Computed values

Formula, Symmetry, Method, Real part of the dielectric function at 633 nm, Imaginary dielectric function ε2(633 nm)
La2Pd4InGe3, #115, r²SCAN, -2.9, 14
Sm2Rh3Ge, R-3m, r²SCAN, -0.93, 26
Sr2IrPd3Sn4, #115, r²SCAN, -9.6, 11
BaIrAuGa2, P4/mmm, r²SCAN, 14, 10
RhPt2Zn, #123, r²SCAN, -9.2, 26
Sr2Ir3PtSb4, P-4m2, r²SCAN, -3.8, 9.4
LaFe2Ge2, #139, r²SCAN, 3.3, 15
CaAg4Au, #216, r²SCAN, -13, 10
Ti2Fe2Co2InGa, #115, r²SCAN, 9.9, 16
Sr2Mg15Zn2, #166, r²SCAN, -24, 17
Tb5Au2Bi, #140, r²SCAN, -2.0, 12
Mg5Rh2AgIn2, P4/mbm, r²SCAN, -13, 19
LaZnAl3, #107, r²SCAN, 0.24, 27
SrLa3Pd8, P3m1, r²SCAN, 1.2, 21
Sc3NbAl8, #160, r²SCAN, 1.3, 31
ScMg4Pt5, #123, r²SCAN, -13, 16
Mg2Cu3Au4, #12, r²SCAN, -15, 6.0
Rh4PtZn2Sn, #123, r²SCAN, -4.7, 29
MoNi4Pd, #216, r²SCAN, -19, 40
ScZrCu4Al2, #123, r²SCAN, -0.15, 15
In5Ga4, #12, r²SCAN, -40, 26
Y2Ir5B4, #69, r²SCAN, 8.8, 21
Y2CuGa2Ge, #187, r²SCAN, 0.25, 14
Y3AuO, Cmcm, r²SCAN, -2.8, 14
Sc5PtAg4, #123, r²SCAN, -2.9, 6.5
NpCu2Ge2, I4/mmm, r²SCAN, 0.58, 18
Y5ON4, #71, r²SCAN, 1.7, 0.40
Th2RuIr3Si4, #115, r²SCAN, 7.0, 16
TiS, #187, r²SCAN, 6.9, 17
Ca2AuZn2, #12, r²SCAN, -11, 12
Yb(NH2)2, #141, r²SCAN, 2.6, 2.1
Y2MnAuC, #123, r²SCAN, 4.2, 13